{"formula": "YMg₃Ni", "sg": "P2₁/m, No. 11", "xc": "r2SCAN meta-GGA", "unit cell volume (10 atoms) [Å³]": 212.1, "volume per atom [Å³]": 21.21}
{"formula": "Ba₃Ag₄In₇", "sg": "C2/m, No. 12", "xc": "r2SCAN meta-GGA", "unit-cell volume (28 atoms) [Å³]": 763.3}
{"formula": "Ba₂AlF₇", "sg": "P4/nmm, No. 129", "xc": "r2SCAN meta-GGA", "unit cell volume [Å³]": 307.6, "number of atoms in the cell": 20}
{"formula": "InB₂N₃", "sg": "R3̄c, No. 167", "xc": "vdW-DF2", "conventional cell volume (hexagonal axes, Z = 6) [Å³]": 450.2}
{"formula": "Mg₂InO₂(BO₃)", "sg": "P2/m, No. 10", "xc": "r2SCAN meta-GGA", "unit cell volume (18 atoms) [Å³]": 187.0, "volume per atom [Å³]": 10.39}
{"formula": "PbO", "sg": "P4/nmm", "xc": "r2SCAN meta-GGA", "unit cell volume [Å³]": 85.20, "number of formula units Z": 2, "volume per atom [Å³]": 21.30}
{"formula": "Ba₂ZrTiO₆", "sg": "Fm3̄m, No. 225", "xc": "rigid-ion Morse (force field)", "cell volume V [Å³]": 548.4, "number of formula units Z": 4}
{"formula": "In₂TeSe", "sg": "P4/mmm, No. 123", "xc": "TPSS", "cell volume V (4 atoms) [Å³]": 104.4}
{"formula": "Mo3Ag2Si5", "sg": "P4/nmm", "xc": "r2SCAN meta-GGA", "cell volume (Z = 2) [Å³]": 288.8, "volume per atom [Å³]": 14.44}
{"formula": "Sc₃YIn₂Ga₃N₉", "sg": "P31m, No. 157", "xc": "PET-MAD-S 1.6 (machine-learned potential)", "cell volume V (Z = 1) [Å³]": 202.9}
{"formula": "Hf₂ZrSe₄Te₂", "sg": "C2/m, No. 12", "xc": "PBE+D3(BJ)", "volume of the unit cell (Z = 2) [Å³]": 467.7, "volume per atom [Å³]": 25.98}
{"formula": "LiTaTe₂", "sg": "P6₃/mmc, No. 194", "xc": "optB88-vdW", "conventional cell volume (8 atoms) [Å³]": 185.6, "volume per atom [Å³]": 23.20}
{"formula": "cubic cobalt(II) oxide", "sg": "Fm3̄m, No. 225", "xc": "MACE-MPA-0 (machine-learned potential)", "remark": "not the ground state", "cell volume V [Å³]": 81.49, "number of formula units Z": 4}
{"formula": "Ca₃AuIn₃Sn₂", "sg": "P6̄2m, No. 189", "xc": "r2SCAN meta-GGA", "cell volume (Z = 1) [Å³]": 233.5, "volume per atom [Å³]": 25.94}
{"formula": "CuNCl", "sg": "Pbam, No. 55", "xc": "r²SCAN+rVV10", "cell volume V [Å³]": 258.6, "number of atoms in the cell": 12}
{"formula": "magnesium orthotitanate", "sg": "I4̄2d, No. 122", "xc": "r2SCAN meta-GGA", "volume of the conventional unit cell [Å³]": 353.0, "number of atoms in the cell": 28}
{"formula": "PtCuAl₂", "sg": "P2₁, No. 4", "xc": "DFT (PBEsol)", "unit cell volume (Z = 2) [Å³]": 111.1}
{"formula": "MgZr₂Mo", "sg": "P4/mmm, No. 123", "xc": "PET-OMat-S (machine-learned potential)", "unit cell volume (4 atoms) [Å³]": 83.21, "volume per atom [Å³]": 20.80}
{"formula": "InGa₂AlP₂As₂", "sg": "Fmm2, No. 42", "xc": "vdW-DF2", "unit cell volume [Å³]": 807.9, "number of formula units Z": 4, "volume per atom [Å³]": 25.25}
{"formula": "Ti2V2GaS8", "sg": "Imm2", "xc": "DFT (PBEsol)", "cell volume [Å³]": 452.8, "number of formula units Z": 2, "volume per atom [Å³]": 17.41}
{"formula": "Pb₄CuO₅", "sg": "P422, No. 89", "xc": "r2SCAN meta-GGA", "cell volume [Å³]": 408.0, "number of atoms in the cell": 20, "volume per atom [Å³]": 20.40}
{"formula": "Pd3FeCu2", "sg": "P4/mmm", "xc": "HSEsol", "volume of the conventional unit cell [Å³]": 79.38, "number of atoms in the cell": 6}
{"formula": "Cu9Mg2InSn4Te16", "sg": "P-4", "xc": "r2SCAN meta-GGA", "unit-cell volume [Å³]": 946.6, "number of formula units Z": 1}
{"formula": "Sc3Y2N5", "sg": "I4/mmm", "xc": "PET-OMat-S+D3(BJ) (machine-learned potential)", "unit cell volume (20 atoms) [Å³]": 251.6}